Simulation summary

Compound & Space group & Method & Result \\
\hline
Y2Pd4Ga3 & Cmce & r²SCAN & unit cell volume (Z = 4) 641.2 Å³ \\
monoclinic K1.5Na0.5SeO4 & - & r²SCAN & unit cell volume (56 atoms) 887.6 Å³ \\
Hf2Ge & I4/mcm, No. 140 & WC & unit cell volume (12 atoms) 226.3 Å³ \\
mercury tungstate (HgWO4) & I4_1/a, No. 88 & SevenNet-l3i5 (machine-learned potential) & unit cell volume (24 atoms) 330.6 Å³ \\
Al5Cu2NiRu2 & Cm, No. 8 & GGA-PBEsol & unit cell volume 280.6 Å³; number of atoms in the cell 20 \\
ScCsSSe & R3m, No. 160 & DFT-LDA & unit cell volume (hexagonal axes) 307.1 Å³; number of formula units Z 3 \\
Al2RhMn & I4/mmm, No. 139 & r²SCAN & unit cell volume 109.1 Å³; number of formula units Z 2 \\
MnW & Cmmm, No. 65 & GGA-PBE & unit cell volume (4 atoms) 55.61 Å³; volume per atom 13.90 Å³ \\